Computed values

- V4CoPt5 [Pmmm]: r²SCAN volume dependence of the magnetic moment, ∂ln m/∂ln V 3.12, bulk modulus under hydrostatic loading 219 GPa
- Bi2GaTaO7 [Imma]: r²SCAN elastic modulus c44 64.9 GPa, elastic modulus c55 65.4 GPa, elastic modulus c66 83.4 GPa
- SrIn2P2 [P63/mmc]: r²SCAN + SOC (remark: The undoped crystal's own electrons and holes change the coefficient by 10 μV/K or more up to 10¹⁸ per cm³ at 900 K, and the second set's often at heavier doping and lower temperature too. Those values hang on the gap, and on giving electrons and holes the same relaxation time. r2SCAN usually makes a gap too narrow. HSE06 gives these bands a gap of 1.03 eV) intrinsic carrier density at 600 K 3.6e+15 cm⁻³, intrinsic carrier density at 900 K 1.6e+17 cm⁻³
- La2Cu2Ga [Immm], (100)-oriented surface, 4.3 Å thick film: PBEsol surface energy σ 1.1 J/m²
- FeCoPd4Ni5 [Cm], +3% biaxial strain in the (001) plane: EAM (force field) cell volume per atom 13 Å^3/atom
- Ag2CdSnS4 [I-42m], vacancy on the Ag sublattice (VAg), growth conditions giving the lowest defect formation energy: r²SCAN+rVV10 with HSE06 band edges formation energy (E_F = E_g/2) 0.63 eV
- BeGaAsTe [R3m]: HSE06 calculated direct band gap 1.69 eV, calculated energy gap including spin-orbit interaction 1.50 eV, density 5.15 g/cm³, E_compound − E_competing phases 14 meV per atom
- Cd5HgS4Te2 [P3m1]: Stillinger-Weber (force field) lowest optical phonon frequency at Γ (imaginary shown as negative) 31.74 1/cm
- Pb2HfTiO6 [Imm2]: PBEsol bulk modulus B 116 GPa
- ordered TiGe0.5Si1.5 [Pmmn]: r²SCAN enthalpy of formation -0.5 eV atom⁻¹
- SrWON2 [P1], vacancy on the N sublattice (VN), on the 1a site, fractional coordinates 0.26, 0.71, 0.74: r²SCAN with HSE06 band edges (remark: further charges may be stable) number of unpaired spins in charge state +3 0.00, number of unpaired spins in charge state +2 1, number of unpaired spins in charge state +1 0.00
- NiRuSbO6 [P-31c], temperature: 300 K: r²SCAN+U phonon thermal conductivity (κ_ph) 11 W/(m K), isotopically pure κ_ph 11 W/(m K), lattice thermal conductivity at a grain size of 100 nm 6.4 W/(m K), lattice heat diffusivity 4.0 mm²/s, isochoric heat capacity per unit volume 2.75 MJ/(m³ K), heat-capacity-weighted anharmonic linewidth (% of frequency) 1.1
- K3Tl3ZrO8 [R-3m]: r²SCAN energy above hull (E_hull) 60 meV per atom, E_coh per atom 4.11 eV atom⁻¹, density 6.37 g/cm³, spin-orbit-corrected formation energy per atom -1.614 eV atom⁻¹
- Zr2Se [P-3m1], in the Zr2S lattice: WC density of electronic states g(E) within roughly 0.2 eV on either side of the Fermi level 0.421 states/eV per atom, average Fermi velocity 3.353 10⁵ m/s
- BaZrIr [P4/nmm], (100)-oriented surface, 7.0 Å thick film: PBEsol density of electronic states g(E) within roughly 0.2 eV on either side of the Fermi level 1.458 states/eV per atom
- beta-ZrSi [Cmcm]: r²SCAN average imaginary part of the interband relative permittivity (800–2500 nm) 36
- ZrAuIn [P63/mmc]: r²SCAN enthalpy of formation -0.5 eV atom⁻¹
- KLi4NbO5 [P-1], vacancy on the K sublattice (VK): r²SCAN with HSE06 band edges (remark: further charges may be stable) trap level E_t − E_v (0/−1) 1.20 eV, trap depth E_c − E_t (0/−1) 4.40 eV
- RbBeI3 [C2/m]: r²SCAN+rVV10 specific isochoric heat capacity c_v at T = 298 K 0.245 J/g·K
- ZnNi4O5 [C2/m]: r²SCAN+U elastic modulus c46 -7.1 GPa
- LiMgAlF6 [P321], at 600 K: r²SCAN cubic-to-harmonic force ratio in percent at classical thermal displacements 23, percent of heat-carrying phonon scattering due to four-phonon processes 11, percentage of κ_lat carried by phonon coherences 36
- SrUP2S8 [P42/mbc], temperature: 300 K: r²SCAN+rVV10 cubic-to-harmonic force ratio in percent at classical thermal displacements 17, percent of heat-carrying phonon scattering due to four-phonon processes 6, percentage of κ_lat carried by phonon coherences 8
- TiSbS4 [P2/m]: r²SCAN+rVV10 principal component of the electric field gradient at the titanium site -1.50 ×10²¹ V/m², η_Q(Ti) 0.22, Ti quadrupolar coupling constant C_Q (absolute value) 8.97 MHz, highest nuclear quadrupole resonance frequency of titanium 1.91 MHz, principal component of the electric field gradient at the antimony site 2.91 ×10²¹ V/m², η_Q(Sb) 0.69
- CaY3BiSe3 [Pm-3m]: r²SCAN+rVV10, for the best-conducting or the mean polarisation lowest plasmon excitation energy (polarization-averaged or polarized along the best-conducting direction) 1.69 eV
- RhInSn [F-43m]: HSE06 calculated energy gap 0.0 eV
- LaAg3Ti4O12 [Im-3]: r²SCAN cell volume per atom 11 Å^3/atom
- TiSn2S3Se3 [R3]: MACE-MPA-0+D3(BJ) (machine-learned potential) lowest optical phonon frequency at Γ (imaginary shown as negative) 58.52 1/cm
- BaPtZn [P63/mmc]: HSE12 lowest optical phonon frequency at Γ (imaginary shown as negative) 48.01 1/cm
- Bi4Nb2O11 [P-1]: r²SCAN E(VB) − E(VB−1) 0.01 eV
- Sr3Zn [P4/mmm]: r²SCAN enthalpy of formation -0.1 eV atom⁻¹
- FeMo6Se8 [P1]: r²SCAN principal component of the electric field gradient at the iron site -4.85 ×10²¹ V/m², η_Q(Fe) 0.46
- Sr2Ir3PdGa4 [P-4m2]: r²SCAN unscreened free-carrier plasma energy ħω_p 3.72 eV, smallest principal Drude plasma energy ħω_p 3.07 eV, lowest volume plasmon energy E_p 13.02 eV, plasmonic figure of merit −ε′/ε″ at 633 nm 0.28, opaque-surface solar absorptance α_sol 38 %, visible light transmission (VLT) through a 10 nm film 25 %